Calculated properties

## V₂NiRh₃ in Cmmm
DFT (r2SCAN) results
energy above hull: 5 meV/atom
cohesive energy: 5.43 eV/atom
states at Fermi level: 0.73 per eV per atom
unenhanced Sommerfeld coefficient: 10.38 mJ/(mol K²)
density: 10.01 g/cm³

## W5MoCr4 in P4/mmm
DFT (r2SCAN) results
energy above hull: 138 meV/atom
cohesive energy: 5.81 eV/atom
states at Fermi level: 0.48 per eV per atom
unenhanced Sommerfeld coefficient: 11.2 mJ/(mol K²)
density: 14.41 g/cm³
formation energy with spin-orbit coupling: 0.144 eV/atom

## amorphous Al58La42 oxynitride with 47% N
r2SCAN+rVV10 results
remark: a learned potential made the glass
vibrational entropy at 300 K: 2.29 k_B per atom
zero-point energy: 73.4 meV/atom

## HgSiN₂ in I4̄2d
DFT (PBEsol) results
lowest optical phonon at the zone centre (negative if imaginary): 78.63 cm⁻¹
mean linear thermal expansion coefficient at 300 K: 5.043 10⁻⁶/K
mean Grüneisen parameter at 300 K: 1.194
heat capacity at constant pressure at 300 K: 69.24 J/(mol K)
entropy at 298.15 K: 80.64 J/(mol K)

## La₅Sn₂OSe in P4/mmm
r2SCAN+rVV10 results
energy above hull: 84 meV/atom
cohesive energy: 5.36 eV/atom
states at Fermi level: 0.61 per eV per atom
unenhanced Sommerfeld coefficient: 12.96 mJ/(mol K²)
density: 6.36 g/cm³
formation energy with spin-orbit coupling: -1.630 eV/atom

## Y₄NiS₃ in P2/c
DFT (r2SCAN) results
energy above hull: 29 meV/atom
cohesive energy: 5.54 eV/atom
states at Fermi level: 0.40 per eV per atom
unenhanced Sommerfeld coefficient: 7.52 mJ/(mol K²)
density: 4.91 g/cm³

## NbZr₃ in Pmm2, in the HfZr₃ lattice
PBEsol+DMFT results
electronic heat capacity coefficient γ: 15.388 mJ/(mol K²)
measured: unstrained Nb0.25Zr0.75 (alloy, Im-3m): Sommerfeld coefficient = 6.7 mJ/(mol K²) (polycrystal, arc-melted, annealed at 1000 C)

## Mg₁₄HfZn in P6̄m2
DFT (r2SCAN) results
energy above hull: 73 meV/atom
cohesive energy: 1.94 eV/atom
states at Fermi level: 0.44 per eV per atom
unenhanced Sommerfeld coefficient: 16.5 mJ/(mol K²)
density: 2.79 g/cm³
formation energy with spin-orbit coupling: 0.042 eV/atom